Calculated properties

Calculations on Na2InScSeS3 in Pm with r2SCAN meta-GGA yield an average volume per atom of 21.3 Å^3/atom.

Calculations on Hf₃TaRu₂ in P4/mmm, tetragonal with r2SCAN meta-GGA yield an orbital-resolved DOS at EF for Hf 5d (eV⁻¹ per Hf atom) of 0.58, an orbital-resolved DOS at EF for Ta 5d (eV⁻¹ per Ta atom) of 0.98 and an orbital-resolved DOS at EF for Ru 4d (eV⁻¹ per Ru atom) of 0.23.

Calculations on Sc₄Ga₃Al in Pmm2, orthorhombic with r2SCAN meta-GGA yield an elastic modulus c44 of 48.9 GPa, an elastic modulus c55 of 42.5 GPa and an elastic modulus c66 of 86.4 GPa.

Calculations on TaRhPt2 in I4/mmm with r2SCAN meta-GGA yield a real part of the dielectric function at 633 nm of 13 and an imaginary part of the dielectric constant at a wavelength of 633 nm of 19.

In the lab, SiSe2 (phase not stated) shows a band gap of 2.4 eV. With HSE06 hybrid DFT, we obtain for SiSe2 in Fd-3m a theoretical VBM–CBM gap of 0.00 eV.

With r2SCANh, we obtain for Zn₈Al₈BiAs₇S₈ in R3m, rhombohedral a theoretical VBM–CBM gap of 1.51 eV.

With r2SCAN+rVV10, we obtain for double perovskite Cs₂NaBiBr₆ a minimum Bi–Br interatomic distance of 2.83 Å, a minimum Na–Br interatomic distance of 2.83 Å and a minimum Cs–Br interatomic distance of 4.01 Å.

Calculations on Nb4NiBi2 in I4/mcm with r2SCAN meta-GGA yield a modulus of rigidity (G) of 56 GPa and a Young's modulus of elasticity of 144 GPa.

Calculations on Sr₂AgGaN in P2₁/m, monoclinic with r2SCAN meta-GGA yield an orbital-resolved DOS at EF for Sr 4d (eV⁻¹ per Sr atom) of 0.45, an orbital-resolved DOS at EF for Ag 4d (eV⁻¹ per Ag atom) of 0.032, an orbital-resolved DOS at EF for Ga 4s (eV⁻¹ per Ga atom) of 0.078, an orbital-resolved DOS at EF for Ga 4p (eV⁻¹ per Ga atom) of 0.47 and an orbital-resolved DOS at EF for N 2p (eV⁻¹ per N atom) of 0.22.

With r2SCAN meta-GGA, we obtain for Mn2FeGe in P4/mmm a n(Mn 3d) per atom summed over filled states of 5.7, a barycentre of the filled part of the Mn 3d band referenced to the Fermi energy of -2.80 eV, a n(Fe 3d) per atom summed over filled states of 6.8, a barycentre of the filled part of the Fe 3d band referenced to the Fermi energy of -2.44 eV, a n(Ge 4s) per atom summed over filled states of 1.5 and a barycentre of the filled part of the Ge 4s band referenced to the Fermi energy of -9.73 eV.

With r2SCAN meta-GGA, we obtain for Sc₆RuGa₂ in P6̄2m, hexagonal a net spin moment of 0.05 μB per atom.

Calculations on Y₄Mg₃Zn in P4/mmm, tetragonal with r2SCAN meta-GGA yield a minimum Y–Zn interatomic distance of 3.12 Å and a minimum Y–Mg interatomic distance of 3.27 Å.

With EAM (force field), we obtain for FePtPdNi₅ in P4/mmm, tetragonal a bulk modulus B of 166 GPa.

With r2SCAN meta-GGA, we obtain for Pr3NS3 in Pnma a m*_DOS (electrons) of 0.60 m0, an effective DOS Nc (T = 300 K) of 1.2e+19 cm^-3, an energy separation between the two lowest conduction bands of 0.32 eV, an effective mass (holes) of 1.7 m0, a density of states effective mass of holes of 1.6 m0 and an effective density of states in the valence band at 300 K of 4.9e+19 cm^-3.

With HSE06 hybrid DFT, we obtain for Ba₃(BO₃)As in P6₃/mmc, hexagonal (temperature: 300) a c-axis lattice thermal conductivity at 300 K from the Boltzmann transport equation with HSE06 of 1.18 W/m·K.

Calculations on Na₃B₂₀ in Cmmm, orthorhombic with r2SCAN meta-GGA yield a theoretical VBM–CBM gap of 0.00 eV.

With r2SCAN meta-GGA, we obtain for NiAuSe2 in R-3m a DOS at EF with SOC of 0.28 per eV per atom.

Calculations on SiSn in P3̄m1, trigonal (-2% strain applied along the [112̄0] axis) with GW (G0W0 from r2SCAN) (remark: doubtful) yield a theoretical direct gap Eg,dir of 0.760 eV.

Calculations on BaCu₃Ge₂ in C2/m, monoclinic with r2SCAN meta-GGA yield an ε2^inter(0.5 eV) of 28, an ε2^inter(0.75 eV) of 29, an ε2^inter(1 eV) of 24, an ε2^inter(1.25 eV) of 20, an ε2^inter(1.5 eV) of 23 and an ε2^inter(2 eV) of 16.

Calculations on AgPd(CO₃)₂ in P1̄, triclinic with r2SCAN meta-GGA yield an elastic modulus c44 of 21.0 GPa, an elastic modulus c55 of 22.0 GPa, an elastic modulus c66 of 39.9 GPa, an elastic modulus c14 of -13.3 GPa, an elastic modulus c15 of 6.2 GPa and an elastic modulus c16 of -4.9 GPa.

Calculations on CmPt2 in Fd-3m with r2SCAN meta-GGA yield an average QTAIM atomic volume of Cm of 18.6 Å3 and a mean atoms-in-molecules (AIM) basin volume for Pt of 19.3 Å3.

With r2SCAN meta-GGA, we obtain for RbPb₂Ta₃O₁₀ in P4/mmm, tetragonal an energy separation between the two highest valence bands of 0.11 eV.

With r2SCAN meta-GGA, we obtain for the (110) facet of Zr₈N₇ in C2/m, monoclinic (N termination above 2 Zr) an E_vac − EF of 3.44 eV.

With r2SCAN meta-GGA, we obtain for the (201) surface of Sr2AgAuO4 in C2/m (ending in O over Sr2AgAuO2) an E_vac − EF of 3.91 eV.

With r2SCAN meta-GGA, we obtain for RaPdO2 in Cmcm a n(Pd 4d) per atom summed over filled states of 8.6, a palladium 4d band centre (filled states only, valence band top at zero) of -3.32 eV, a n(O 2p) per atom summed over filled states of 5.1 and an oxygen 2p band centre (filled states only, valence band top at zero) of -3.82 eV.

With r2SCAN with HSE06 band edges, we obtain for the point defect V_La in La₃CoWO₆S₃ in P6₃/m, hexagonal (in the growth environment that most promotes this defect) (remark: further charges may be stable) a ΔHf (EF = E_VBM + Eg/2) of 2.56 eV.

Calculations on a neutral Ir vacancy (site 2 of 3) in Ti6WIr5 in Cmmm (36-atom cell) with r2SCAN meta-GGA yield a maximum host-atom displacement of 0.083 Å.

Calculations on RbKTl₂Br₄ in P2/m, monoclinic with mBEEF yield a me* of 0.51 m0.

With r2SCAN meta-GGA, we obtain for a neutral Y vacancy in CrB-type YSi in Cmcm (Y-rich) an unrelaxed defect formation energy of 3.56 eV.

Calculations on ThBrF₃ in Pnma, orthorhombic with r2SCAN meta-GGA yield a minimum Th–F interatomic distance of 2.29 Å and a minimum Th–Br interatomic distance of 3.04 Å.

Calculations on OsGa₃ in P4₂/mnm, tetragonal (at a temperature of 300 K) with r2SCAN meta-GGA yield a median mean free path of heat carriers of 74 nm, a κ-weighted median phonon speed of 2.5 km/s and a median relaxation time τ of the heat carriers of 23 ps.

Calculations on Al₃PAs₂ in P6₃mc, hexagonal (-2% strain applied along the [11̄00] axis) with sX-LDA yield a theoretical direct gap Eg,dir of 2.215 eV.